Calculated properties

According to DFT-r2SCAN, Hf4Co5Zn (space group P4/mmm) has a mean Bader basin volume V$_{Bader}$ of Hf of 13.8 Å3, a mean Bader basin volume V$_{Bader}$ of Co of 16.5 Å3 and a mean Bader basin volume V$_{Bader}$ of Zn of 13.1 Å3.
According to r²SCAN+rVV10, Rb$_{2}$PbThSe$_{4}$ (rubidium lead thorium selenide) (space group P2/m, No. 10) has a mean Bader basin volume V$_{Bader}$ of Rb of 29.0 Å3, a mean Bader basin volume V$_{Bader}$ of Pb of 26.4 Å3, a mean Bader basin volume V$_{Bader}$ of Th of 22.6 Å3 and a mean Bader basin volume V$_{Bader}$ of Se of 39.2 Å3.
According to r²SCAN+rVV10, C$_{12}$H$_{15}$Cl$_{2}$O$_{4}$P (space group P2$_{1}$, No. 4) has a mean Bader basin volume V$_{Bader}$ of C of 9.3 Å3, a mean Bader basin volume V$_{Bader}$ of H of 6.4 Å3, a mean Bader basin volume V$_{Bader}$ of P of 3.8 Å3, a mean Bader basin volume V$_{Bader}$ of O of 16.1 Å3 and a mean Bader basin volume V$_{Bader}$ of Cl of 29.7 Å3.
At the DFT-r2SCAN level, the Ba-Ca-In-Sn compound Ba$_{2}$CaIn$_{3}$Sn$_{4}$ (space group P$\bar{4}$m2, No. 115) shows a mean Bader basin volume V$_{Bader}$ of Ba of 31.5 Å3, a mean Bader basin volume V$_{Bader}$ of Ca of 16.0 Å3, a mean Bader basin volume V$_{Bader}$ of In of 31.2 Å3 and a mean Bader basin volume V$_{Bader}$ of Sn of 38.2 Å3.
According to r²SCAN+rVV10, Fr3Cu2Cl6 (space group I4/mmm) has a mean Bader basin volume V$_{Bader}$ of Fr of 40.0 Å3, a mean Bader basin volume V$_{Bader}$ of Cu of 13.6 Å3 and a mean Bader basin volume V$_{Bader}$ of Cl of 29.3 Å3.
According to r²SCAN+rVV10, C38H38O2 (space group P-1) has a mean Bader basin volume V$_{Bader}$ of C of 10.2 Å3, a mean Bader basin volume V$_{Bader}$ of H of 6.6 Å3 and a mean Bader basin volume V$_{Bader}$ of O of 13.8 Å3.
At the DFT-r2SCAN level, the Pd-Cu-Au compound Pd$_{2}$Cu$_{3}$Au (space group Cmmm, No. 65) shows a mean Bader basin volume V$_{Bader}$ of Pd of 15.7 Å3, a mean Bader basin volume V$_{Bader}$ of Cu of 10.9 Å3 and a mean Bader basin volume V$_{Bader}$ of Au of 17.7 Å3.
At the DFT-r2SCAN level, LaNi2Al10 (space group Cmcm) shows a mean Bader basin volume V$_{Bader}$ of La of 21.3 Å3, a mean Bader basin volume V$_{Bader}$ of Ni of 21.0 Å3 and a mean Bader basin volume V$_{Bader}$ of Al of 14.5 Å3.
At the DFT-r2SCAN level, the Ba-Ca compound BaCa$_{8}$ (space group I4/mmm, No. 139) shows a mean Bader basin volume V$_{Bader}$ of Ba of 43.0 Å3 and a mean Bader basin volume V$_{Bader}$ of Ca of 43.5 Å3.
At the DFT-r2SCAN level, the Sr-Au-Al compound SrAu$_{5}$Al (space group I$\bar{4}$m2, No. 119) shows a mean Bader basin volume V$_{Bader}$ of Sr of 16.8 Å3, a mean Bader basin volume V$_{Bader}$ of Au of 22.2 Å3 and a mean Bader basin volume V$_{Bader}$ of Al of 9.4 Å3.
At the DFT-r2SCAN level, terbium hexaboride (space group Pm$\bar{3}$m, No. 221) shows a mean Bader basin volume V$_{Bader}$ of Tb of 16.4 Å3 and a mean Bader basin volume V$_{Bader}$ of B of 8.7 Å3.
According to r²SCAN+U, NaNpW2O8 (space group I-4) has a mean Bader basin volume V$_{Bader}$ of Na of 8.4 Å3, a mean Bader basin volume V$_{Bader}$ of Np of 17.9 Å3, a mean Bader basin volume V$_{Bader}$ of W of 10.0 Å3 and a mean Bader basin volume V$_{Bader}$ of O of 14.5 Å3.
At the DFT-r2SCAN level, Na2SO4 (space group Cmcm) shows a mean Bader basin volume V$_{Bader}$ of Na of 8.4 Å3, a mean Bader basin volume V$_{Bader}$ of S of 3.5 Å3 and a mean Bader basin volume V$_{Bader}$ of O of 16.5 Å3.
According to DFT-r2SCAN, NbO(PO4) (space group Pna21) has a mean Bader basin volume V$_{Bader}$ of Nb of 8.9 Å3, a mean Bader basin volume V$_{Bader}$ of P of 2.8 Å3 and a mean Bader basin volume V$_{Bader}$ of O of 16.5 Å3.
According to DFT-r2SCAN, the La-Ir-Au compound La$_{5}$IrAu$_{2}$ (space group Pbam, No. 55) has a mean Bader basin volume V$_{Bader}$ of La of 26.5 Å3, a mean Bader basin volume V$_{Bader}$ of Ir of 33.6 Å3 and a mean Bader basin volume V$_{Bader}$ of Au of 37.5 Å3.
At the DFT-r2SCAN level, SrRh3Cu2 (space group P6/mmm) shows a mean Bader basin volume V$_{Bader}$ of Sr of 16.9 Å3, a mean Bader basin volume V$_{Bader}$ of Rh of 19.0 Å3 and a mean Bader basin volume V$_{Bader}$ of Cu of 13.1 Å3.